DFT results

| Formula | Symmetry | Functional | Remark | Net moment [μB/formula unit] |
|---|---|---|---|---|
| cubic Co5Ti | F-43m | optB86b-vdW | doubtful; another spin order may be lower | 6.32 |